* BaSr₃O₄ [No. 65]: DFT-HSE06 volume of the conventional unit cell 291.1 Å³, number of formula units Z 2